Computed values

DFT-r2SCAN predicts that MoAlSi [Fdd2, orthorhombic] has an optical dielectric constant (real part, 633 nm) of 11 and an Im(ε) at 633 nm of 23.
DFT-HSE06 predicts that hexagonal Lu2O3 has a calculated bandgap energy of 5.59 eV. In the lab, Lu2O3 (cubic, Ia-3) shows a band gap of 5.8 eV.
DFT-r2SCAN predicts that Ti4InBiN2 [P-6m2, hexagonal] has an ε2 at 3 eV excluding the intraband (Drude) term of 11 and an ε2 at 5 eV excluding the intraband (Drude) term of 13.
a dielectric-dependent hybrid with spin–orbit coupling gives the NaSbO3/SrHf0.25Ti0.75O3 heterojunction, coherently strained to (001)-oriented SrHf0.25Ti0.75O3 a VBO (NaSbO3 relative to SrHf0.25Ti0.75O3) of -0.810 eV, a calculated Eg(NaSbO3) of 2.94 eV and a calculated Eg(SrHf0.25Ti0.75O3) of 3.69 eV.
MS-B86bl predicts that TaPd2Al [P63/mmc] (remark: doubtful: it includes the strain energy of another functional's geometry) has an E_f of -0.53 eV per atom.
HSE06 with spin–orbit coupling gives SbTeSe [C2/m] a largest principal value of the undoped σ/τ tensor at 300 K of 0.057 ×10¹⁸ per Ω m s, a largest principal value of the undoped σ/τ tensor at 600 K of 1.4 ×10¹⁸ per Ω m s, a largest principal value of the undoped σ/τ tensor at 900 K of 5.7 ×10¹⁸ per Ω m s, a σ2/τ (undoped, 300 K) of 0.018 ×10¹⁸ per Ω m s, a σ2/τ (undoped, 600 K) of 0.40 ×10¹⁸ per Ω m s and a σ2/τ (undoped, 900 K) of 1.8 ×10¹⁸ per Ω m s.
r²SCAN with spin–orbit coupling gives HfZr2N4 [Cmcm, orthorhombic] (remark: The undoped crystal's own electrons and holes change the coefficient by 10 μV/K or more up to 10¹⁸ per cm³ at 300 K, up to 10¹⁹ at 600 K and up to 10²⁰ at 900 K, and the second set's often at heavier doping and lower temperature too. Those values, of which some even have their sign reversed, hang on the gap, and on giving electrons and holes the same relaxation time. r2SCAN usually makes a gap too narrow. HSE06 gives these bands a gap of 0.71 eV) a Seebeck tensor component Scc at 300 K without doping of 182 μV K⁻¹, a Seebeck tensor component Scc at 600 K without doping of 156 μV K⁻¹ and a Seebeck tensor component Scc at 900 K without doping of 147 μV K⁻¹.
DFT-r2SCAN gives CaFe2Ga2C [P4/mmm, tetragonal] an ε2 at 3 eV excluding the intraband (Drude) term of 13 and an ε2 at 5 eV excluding the intraband (Drude) term of 8.2.
DFT-HSE06 predicts that an indium monovacancy in InP (remark: v_In can rearrange into a lower defect; another spin is within 0.1 eV) has a total magnetization for charge state q = -1 of 2 Bohr magnetons.
DFT-r2SCAN predicts that Ag2BeSiTe4 [I-4] (temperature: 300) has a r2SCAN BTE lattice thermal conductivity along c at 300 K of 1.44 W/m·K.
r²SCAN+rVV10 predicts that monolayer PdSe2 stacked on monolayer WSeTe has an E_bind of 16.4 meV/Å², an interface spacing of 3.51 Å and an interface dipole potential step of 0.176 eV.
HSE06 with spin–orbit coupling predicts that holes in MgAlON [Pca21] has a S (600 K, doping 1e+18 cm⁻³) of 691 μV K⁻¹, a S (600 K, doping 1e+19 cm⁻³) of 492 μV K⁻¹, a S (600 K, doping 1e+20 cm⁻³) of 294 μV K⁻¹ and a S (600 K, doping 1e+21 cm⁻³) of 105 μV K⁻¹.
DFT-HSE06 gives Li2PbMnF6 [R3, rhombohedral] a calculated bandgap energy of 5.29 eV.
DFT-r2SCAN gives Sc5PtAg4 [P4/mmm, tetragonal] an unscreened free-carrier plasma energy ħω_p of 4.97 eV, an unscreened plasma energy (minimum over polarisation directions) of 4.36 eV, a lowest plasmon frequency of 11.34 eV, a negative of the ratio of the real to the imaginary part of the permittivity at 633 nm of 0.44, a solar absorptance at zero transmittance of 40 % and a visible light transmittance of a 10 nm film of 54 %.
MACE-MPA-0 (machine-learned potential) predicts that VPd7 [Fm-3m] (remark: without LO-TO splitting) has a highest Γ-point phonon frequency of 228 1/cm.
r²SCAN+U gives fresnoite-type Na2VO(P2O7) an E_f of -2.48 eV per atom.
DFT-r2SCAN gives ordered Sr0.5Ca0.5SO4 [P-3m1, trigonal] a basal-plane hole effective mass of 2.0 mₑ.
DFT-r2SCAN predicts that Sc4AgZnAl2 [R-3m] has a Sc 3d partial density of states at the Fermi level per eV per Sc atom of 1.06, an Ag 4d partial density of states at the Fermi level per eV per Ag atom of 0.14, a Zn 3d partial density of states at the Fermi level per eV per Zn atom of 0.013 and an Al 3p partial density of states at the Fermi level per eV per Al atom of 0.14.
DFT-r2SCAN predicts that IrBH [P4/nmm, tetragonal] has an E_f of 0.10 eV per atom.
r²SCAN+U predicts that Li4ScUO6 [C2] has a volume per atom of 10.7 Å3/atom.
DFT-HSE06 predicts that CaPbGa4O8 [Imm2, orthorhombic] has a calculated minimum direct energy gap of 4.80 eV, a calculated electronic band gap Eg with SOC included of 4.40 eV and a calculated spin-orbit-corrected direct band-gap energy of 4.46 eV.
DFT-HSE06 predicts that a sulfur monovacancy in chalcopyrite CuBS2 (remark: further charges may be stable) has a (+2/0) transition level above the valence band of 0.84 eV, a (+2/0) transition level below the conduction band of 1.92 eV, an acceptor ionization energy (0/-1) of 1.39 eV, a (0/-1) acceptor level below the conduction band of 1.37 eV, a (-1/-2) double acceptor level above the valence band of 2.23 eV and a (-1/-2) double acceptor level below the conduction band of 0.54 eV.
DFT-HSE06 predicts that PrInO3 [Pnma] (remark: 4f levels left out) has a calculated minimum direct energy gap of 4.28 eV.
r²SCAN+rVV10 gives SrPa2Se5 [I4/mcm, tetragonal] a calculated Eg (insulating spin channel) of 1.28 eV.